First-principles data

Q: What does DFT-r2SCAN give for tetragonal Fe1 Pt5 V4 [P4/mmm]?
A: The states at the Fermi level is 0.56 per eV per atom.

Task: estimate the DFT-r2SCAN result for M'-DyTaO₄ (evaluated at temperature T = 600 K).
Answer: lattice thermal conductivity within one 100 nm grain (a) 3.3 W/(m K), lattice thermal conductivity within one 100 nm grain (b) 2.4 W/(m K) and lattice thermal conductivity within one 100 nm grain (c) 3.3 W/(m K)

Q: What does r²SCAN+rVV10 give for orthorhombic Cl5 K2 Li1 Mg1 [Cmc2₁]?
A: The distance to the next valence band is 0.00 eV.

Task: estimate the DFT-r2SCAN result for olivine-type Cd2GeO4 [Pnma].
Answer: calculated least direct gap 1.75 eV

Q: What does HSE06 + SOC give for electron transport in orthorhombic Bi1 O3 Y1 [Pnma]?
A: The Seebeck coefficient at 300 K (doping 1e+18 per cm³) is -666 μV/K, the Seebeck coefficient at 300 K (doping 1e+19 per cm³) is -469 μV/K, the Seebeck coefficient at 300 K (doping 1e+20 per cm³) is -276 μV/K and the Seebeck coefficient at 300 K (doping 1e+21 per cm³) is -103 μV/K.

Q: What does DFT-r2SCAN give for monoclinic As1 O9 V3 [Cc]?
A: The electrons per atom (filled shells, V 3d) is 2.9, the band centre from the valence band top (filled shells, V 3d) is -3.45 eV, the electrons per atom (filled shells, As 4s) is 1.4, the band centre from the valence band top (filled shells, As 4s) is -6.07 eV, the electrons per atom (filled shells, As 4p) is 1.5 and the band centre from the valence band top (filled shells, As 4p) is -3.61 eV.

Q: What does DFT-r2SCAN give for monoclinic H1 K1 O1 [P2₁/c]?
A: The isochoric specific heat at 298 K is 0.926 J/(g K).

Q: What does DFT-r2SCAN give for monoclinic In2 Nb2 Ti3 [C2/m]?
A: The Curie temperature is 87 K, the mean field temperature is 124 K and the magnon bandwidth is 205 meV.

Q: What does DFT-r2SCAN give for hexagonal C1 Nb2 Zn1 [P6₃/mmc]?
A: The electrons per atom (filled shells, Nb 4d) is 4.2, the band centre from the Fermi level (filled shells, Nb 4d) is -2.83 eV, the electrons per atom (filled shells, Zn 3d) is 9.9, the band centre from the Fermi level (filled shells, Zn 3d) is -6.83 eV, the electrons per atom (filled shells, C 2p) is 3.2 and the band centre from the Fermi level (filled shells, C 2p) is -4.53 eV.

Task: estimate the DFT-PBEsol result for orthorhombic Ba1 Zn2 [Imma].
Answer: bulk modulus 34 GPa

Task: estimate the DFT-r2SCAN result for the (10-10) surface of Fe6Ge2P [P-62m] (21.8 Å film).
Answer: net magnetic moment 1.5 μB/atom

Q: What does r²SCAN shifted to the HSE06 gap give for monoclinic As1 Nb9 O25 [C2]?
A: The refractive index at 589 nm (along b) is 2.22, the refractive index at 589 nm (at 56° from c) is 2.25 and the refractive index at 589 nm (at 11° from a) is 2.25.